| Crystal | Functional | Result |
|---|---|---|
| AgCu2PS4 (010) [Pmn21] with a PtSe2 (0001) [P-3m1] overlayer | r²SCAN+rVV10 | minimum distance across the interface d_min 2.54 Å; interface dipole potential -0.24 eV |
| CuAlTe2 (110) [I-42d] with a GeO2 (10-11) [P3121] overlayer | r²SCAN+rVV10 | minimum distance across the interface d_min 1.72 Å |
| Fm-3m Ir2P(100) on P21/m HfS3(001) | r²SCAN+rVV10 | minimum distance across the interface d_min 2.29 Å; interface dipole potential 0.23 eV |
| Pm-3m HoRh(110) on Pnma YCuS2(100) | r²SCAN+rVV10 | minimum distance across the interface d_min 2.42 Å; interface dipole potential -0.40 eV |
| SiO2 (100) [P41212] with a HfH2 (101) [I4/mmm] overlayer, lattice match 2 | r²SCAN+rVV10 | minimum distance across the interface d_min 1.95 Å |
| NiO (100) [Fm-3m] with a Pd (100) [Fm-3m] overlayer | r²SCAN+rVV10 | minimum distance across the interface d_min 2.23 Å; interface dipole potential 0.91 eV |
| P4/mmm MnGa(110) on P4/nmm BiOF(001) | r²SCAN+rVV10 | minimum distance across the interface d_min 2.10 Å; interface dipole potential 0.993 eV |
| Pd7Se4 (110) [P21212] with a CuTe (001) [Pmmn] overlayer | r²SCAN+rVV10 | minimum distance across the interface d_min 2.62 Å |